First-principles data

## orthorhombic ZnBe₂S₃ [Fdd2], mobile holes (h⁺)
r2SCAN + spin-orbit coupling results
highest power factor over relaxation time (300 K): 15 ×10¹⁰ W/(m K² s)
highest power factor over relaxation time (600 K): 41 ×10¹⁰ W/(m K² s)
highest power factor over relaxation time (900 K): 67 ×10¹⁰ W/(m K² s)

## KC6O3NH2Cl2 [P-1], holes
r2SCAN + spin-orbit coupling results
highest power factor over relaxation time (300 K): 7.5 ×10¹⁰ W/(m K² s)
highest power factor over relaxation time (600 K): 12 ×10¹⁰ W/(m K² s)
highest power factor over relaxation time (900 K): 13 ×10¹⁰ W/(m K² s)

## monoclinic NiHf₂S₄ [Cm], negative charge carriers (e⁻)
r2SCAN + spin-orbit coupling results
remark: The undoped crystal's own electrons and holes change the coefficient by 10 μV/K or more up to 10¹⁸ per cm³ at 300 K, up to 10¹⁹ at 600 K and up to 10²⁰ at 900 K, and the second set's often at heavier doping and lower temperature too. Those values hang on the gap, and on giving electrons and holes the same relaxation time. r2SCAN usually makes a gap too narrow. HSE06 gives these bands a gap of 0.88 eV
highest power factor over relaxation time (300 K): 17 ×10¹⁰ W/(m K² s)
highest power factor over relaxation time (600 K): 37 ×10¹⁰ W/(m K² s)
highest power factor over relaxation time (900 K): 61 ×10¹⁰ W/(m K² s)

## triclinic Ba₃Bi₂O₆ [P-1], negative charge carriers (e⁻)
r2SCAN + spin-orbit coupling results
highest power factor over relaxation time (300 K): 4.8 ×10¹⁰ W/(m K² s)
highest power factor over relaxation time (600 K): 4.5 ×10¹⁰ W/(m K² s)
highest power factor over relaxation time (900 K): 5.1 ×10¹⁰ W/(m K² s)

## rhombohedral scandium(III) oxide (Sc₂O₃) [R-3c], mobile holes (h⁺)
HSE06 + spin-orbit coupling results
highest power factor over relaxation time (300 K): 25 ×10¹⁰ W/(m K² s)
highest power factor over relaxation time (600 K): 42 ×10¹⁰ W/(m K² s)
highest power factor over relaxation time (900 K): 44 ×10¹⁰ W/(m K² s)

## tetragonal AgCd₂GaTe₄ [I-42m], negative charge carriers (e⁻)
r2SCAN + spin-orbit coupling results
highest power factor over relaxation time (with a coefficient of at least 100 microvolt per K, 600 K): 3.0 ×10¹⁰ W/(m K² s)
highest power factor over relaxation time (with a coefficient of at least 100 microvolt per K, 900 K): 7.2 ×10¹⁰ W/(m K² s)

## rhombohedral germanium monoselenide (GeSe) [R-3m], mobile holes (h⁺)
HSE06 + spin-orbit coupling results
highest power factor over relaxation time (300 K): 4.8 ×10¹⁰ W/(m K² s)
highest power factor over relaxation time (600 K): 13 ×10¹⁰ W/(m K² s)
highest power factor over relaxation time (900 K): 22 ×10¹⁰ W/(m K² s)

## MgAl2Se4 [I-4], electrons
HSE06 + spin-orbit coupling results
highest power factor over relaxation time (300 K): 7.6 ×10¹⁰ W/(m K² s)
highest power factor over relaxation time (600 K): 26 ×10¹⁰ W/(m K² s)
highest power factor over relaxation time (900 K): 48 ×10¹⁰ W/(m K² s)